DFT results

Compound  Symmetry  Theory  Result
BiGa4Sb3  P-43m, cubic  r2SCAN+rVV10  unit cell volume (8 atoms) 233.4 Å³; volume per atom 29.17 Å³
ScMn2RbTe4  Fmm2, orthorhombic  r2SCAN+rVV10  unit cell volume 1438 Å³; number of formula units Z 4; volume per atom 44.95 Å³
LaCo2B2  I4/mmm  r²SCAN  volume of the conventional unit cell (10 atoms) 131.9 Å³; volume per atom 13.19 Å³
TaPb2Na3Se6  C2/m, monoclinic  r2SCAN+rVV10  unit cell volume (24 atoms) 606.5 Å³
AgTaB2O6  R-3, rhombohedral  r²SCAN  cell volume (hexagonal axes) 337.2 Å³; number of formula units Z 3
WSnLi2Te6  R3, rhombohedral  PET-OMat-S (machine-learned potential)  unit cell volume (hexagonal axes, 30 atoms) 952.4 Å³; volume per atom 31.75 Å³
CuS  Fm-3m  HISS  cell volume V 114.6 Å³; number of atoms in the cell 8; volume per atom 14.32 Å³
NiNb3  Pm-3n, cubic  SevenNet-l3i5 (machine-learned potential)  volume of the unit cell 133.6 Å³; number of formula units Z 2
ZnPt2  I4/mmm, tetragonal  r²SCAN  cell volume V (6 atoms) 87.12 Å³; volume per atom 14.52 Å³
Ba2P2O7  C2/m  GGA-PBE  volume of the unit cell 377.5 Å³; number of formula units Z 2; volume per atom 17.16 Å³
Fe17Rb14O32  R32, rhombohedral  r2SCAN+U  unit cell volume (hexagonal axes, Z = 3) 3217 Å³
Ga4Ni5Mn  P4/mmm, tetragonal  MACE-MPA-0 (machine-learned potential)  conventional cell volume 124.9 Å³; number of formula units Z 1
InMnCaF7  C2/c, monoclinic  PBE+U  unit cell volume (Z = 4) 617.2 Å³; volume per atom 15.43 Å³
AgPd2Zn  Fm-3m, cubic  rSCAN  conventional cell volume (Z = 4) 241.3 Å³
MgPb4SnSe2S4  Pm  GGA-PBE  conventional cell volume (Z = 1) 315.5 Å³; volume per atom 26.29 Å³
GaZnSr4  P4/mmm, tetragonal  r2SCAN+rVV10  unit cell volume (Z = 1) 220.1 Å³; volume per atom 36.69 Å³